Simulation summary

Q: What does r²SCAN give for Ca2SF2 in P-3m1, #164?
A: The cell volume V is 86.30 Å³, the number of atoms in the cell is 5 and the volume per atom is 17.26 Å³.